Calculated properties

We ran DFT (r2SCAN) on K3GaF6 in P21/c and found that its per-atom electron population of the occupied K(3p) states is 6.0, its centre of gravity of the occupied K 3p states with respect to the top of the valence band is -9.36 eV, its per-atom electron population of the occupied Ga(4s) states is 0.4, its centre of gravity of the occupied Ga 4s states with respect to the top of the valence band is -4.15 eV, its per-atom electron population of the occupied Ga(4p) states is 0.6 and its centre of gravity of the occupied Ga 4p states with respect to the top of the valence band is -2.31 eV.
When Tl5SbSe4 in No. 12 is calculated with r2SCAN+rVV10, the E_hull is 34 meV per atom, the atomization energy per atom is 2.92 eV/atom, the density ρ is 8.06 g/cm³ and the spin-orbit-corrected formation energy per atom is -0.334 eV/atom.
When negative charge carriers (e⁻) in LaCa3P2N in No. 71 is calculated with HSE06 with spin–orbit coupling, the thermopower at 900 K for a doping level of 1e+18 cm⁻³ is -542 μV/K, the thermopower at 900 K for a doping level of 1e+19 cm⁻³ is -346 μV/K, the thermopower at 900 K for a doping level of 1e+20 cm⁻³ is -167 μV/K and the thermopower at 900 K for a doping level of 1e+21 cm⁻³ is -84 μV/K.
We ran DFT (r2SCAN) on Sr2Au2Pb in Cmmm and found that its product of resistivity and electron mean free path along the least favourable axis is 24.4 ×10⁻¹⁶ Ω m².
When CaMnP2O7 in P-1 (at 600 K) is calculated with r2SCAN+U, the size of cubic forces relative to harmonic forces in per cent for classical thermal motion is 18, the percent of heat-carrying phonon scattering due to four-phonon processes is 23 and the Wigner coherence term as a percentage of total κL is 45.
When AlIr3Pu2 in No. 166 is calculated with DFT (r2SCAN), the Bader volume averaged over Pu sites is 18.2 Å3, the Bader volume averaged over Ir sites is 21.6 Å3 and the Bader volume averaged over Al sites is 5.6 Å3.
When Ta(Y) (12-fold site) in RuY3I3 in No. 11 (on 1 of 12 sublattice sites) is calculated with vdW-DF (remark: doubtful: the moment doesn't fit the electron count, so bands are partly filled on this k-mesh), the net magnetic moment of the simulation cell (spin only) is 1.108 Bohr magnetons and the maximum local spin moment is 0.753 Bohr magnetons.
We ran r2SCAN+rVV10 on CsTa4S8 in R-3m and found that its closest Ta–S contact distance is 2.46 Å and its closest Cs–S contact distance is 3.47 Å.
When AgMg(SO4)2 in P-1 is calculated with hybrid DFT (HSE06), the theoretical Eg (direct) is 1.51 eV.
We ran DFT (r2SCAN) on Hf5TiC6 in C2/m and found that its product of resistivity and electron mean free path along the least favourable axis is 28.1 ×10⁻¹⁶ Ω m².
When Ni(001)/Ta-terminated TaN(0001) (tungsten carbide structure) is calculated with r2SCAN+rVV10, the work of separation is 6.25 J/m2, the Wad (capped at 2γ_metal) is 5.83 J/m2, the contact angle (CA) is 0 degrees and the vertical distance across the interface is 2.06 Å.
When ordered Zr0.5Ti1.5Bi in No. 12 is calculated with DFT (r2SCAN), the magnetic moment is 0.0 μ_B/atom.
We ran r2SCAN+rVV10 on titanium ditelluride in No. 186 and found that its volume-normalised absorption cross-section of a small spherical particle in water over 400–700 nm is 13 μm²/μm³ and its volume-normalised absorption cross-section of a small spherical particle in water over 700–1350 nm is 7.7 μm²/μm³.
We ran DFT (r2SCAN) on AgCu4As3O12 in No. 15 and found that its 11 component of the elastic stiffness tensor in Voigt notation is 155 GPa, its 12 component of the elastic stiffness tensor in Voigt notation is 84.0 GPa, its 13 component of the elastic stiffness tensor in Voigt notation is 63.3 GPa, its 22 component of the elastic stiffness tensor in Voigt notation is 264 GPa, its 23 component of the elastic stiffness tensor in Voigt notation is 71.0 GPa and its 33 component of the elastic stiffness tensor in Voigt notation is 104 GPa.
We ran r2SCAN+U on Re2CoSr4O12 in No. 166 and found that its closest Re–O contact distance is 1.83 Å, its closest Co–O contact distance is 2.05 Å and its closest Sr–O contact distance is 2.66 Å.
We ran DFT (r2SCAN) on K3GeO3NH2 in No. 2 and found that its shear elastic modulus is 16.9 GPa, its elastic modulus is 43.6 GPa, its transverse contraction ratio is 0.29, its density ρ is 2.86 g/cm³, its bulk modulus (K) is 33.0 GPa and its universal anisotropy index A^U is 0.77.
When Ba2VO4 in P21/c is calculated with r2SCAN+U, the shear elastic modulus is 32.8 GPa, the elastic modulus is 85.0 GPa, the transverse contraction ratio is 0.29, the density ρ is 5.33 g/cm³, the bulk modulus (K) is 67.4 GPa and the universal anisotropy index A^U is 0.36.
We ran PET-OMAD-S (machine-learned potential) on In4ZnCdO8 in No. 216 and found that its wavenumber of the lowest-lying optical phonon at the Brillouin zone centre (negative if imaginary) is 76.19 cm⁻¹, its average κL at 300 K is 8.808 W/(m K) and its direction-averaged lattice contribution to the thermal conductivity at 300 K with every element isotopically pure is 8.883 W/(m K).
We ran DFT (r2SCAN) on Zr2Al4C5 in No. 166 (under uniaxial strain of +1% in the [1-100] direction) and found that its density of states N(E) averaged over approximately EF ± 0.4 eV is 0.152 states/eV per atom, its E(ε) − E(0) is 1.268 meV per atom and its uniaxial tensile stress (negative in compression) is 3.428 GPa.
When the (010) surface of Ca2MgO3 in Immm (11.6 Å film) is calculated with r2SCAN+D3(BJ), the γ_surf is 1.0 J/m2.
When the GaRh2CaSi(100) surface in No. 129 (4.1 Å thick film) is calculated with r2SCAN+SOC, the work function Φ is 3.9 eV.
When Ti(Nb) in NbBaSbO6 in No. 163 is calculated with hybrid DFT (HSE06), the (+/0) defect level above the top of the valence band is 0.89 eV, the (+/0) defect level below the bottom of the conduction band is 3.32 eV, the (0/-) defect level above the top of the valence band is 1.26 eV and the (0/-) defect level below the bottom of the conduction band is 2.95 eV.
When C10H14Cl2N8O3 in No. 2 is calculated with r2SCAN with spin–orbit coupling, the magnitude of the valence-band spin splitting is 0.00 meV, the valence-band spin-splitting coefficient α is 0.00 eV Å, the conduction-band spin splitting is 0.00 meV and the conduction band spin splitting parameter αc is 0.00 eV Å.
We ran DFT (r2SCAN) on Ag5Al6 in C2/m and found that its shear elastic modulus is 28 GPa and its elastic modulus is 77 GPa.
When Hf3Po2 in No. 139 is calculated with r2SCAN+rVV10, the imaginary part of the dielectric constant due to interband transitions at 3 eV is 14 and the imaginary part of the dielectric constant due to interband transitions at 5 eV is 11.
When Pt3Ti2Mg in No. 123 is calculated with DFT (r2SCAN), the spectral reflectance R(λ) at 450 nm is 49 %, the spectral reflectance R(λ) at 550 nm is 56 %, the spectral reflectance R(λ) at 633 nm is 62 % and the spectral reflectance R(λ) at 650 nm is 62 %.
When V2Fe4SrO12 in No. 148 is calculated with r2SCAN+U, the shear elastic modulus is 40 GPa and the elastic modulus is 108 GPa.
We ran DFT (PBEsol) on LuB2C2 in No. 127 and found that its density of states N(E) averaged over approximately EF ± 0.2 eV is 0.155 states/eV per atom.
When YNi2Cu in R-3m is calculated with DFT (r2SCAN), the shear elastic modulus is 50.7 GPa, the elastic modulus is 135 GPa, the transverse contraction ratio is 0.33, the density ρ is 7.73 g/cm³, the bulk modulus (K) is 135 GPa and the universal anisotropy index A^U is 0.20.
When MgCdZn2S4 in P-42m (-1% biaxial strain in the (001) plane) is calculated with hybrid DFT (HSE06), the wavenumber of the lowest-lying optical phonon at the Brillouin zone centre (negative if imaginary) is 72.24 cm⁻¹.
We ran LC-ωPBE on silicon tetrafluoride in No. 15 and found that its theoretical min. direct gap is 16.17 eV.
When cesium niobate in No. 14 is calculated with r2SCAN shifted to the HSE06 gap, the absorption threshold for vertical transitions at α = 1 μm⁻¹ is 5.11 eV, the theoretical energy difference ΔE (absorption onset minus band gap) is 0.05 eV, the absorption threshold for vertical transitions at α = 10 μm⁻¹ is 5.46 eV, the coefficient of direct absorption for 589 nm light is 0.00 per μm and the ideal PCE at 0.5 μm absorber thickness (direct transitions only) is 0.0 %.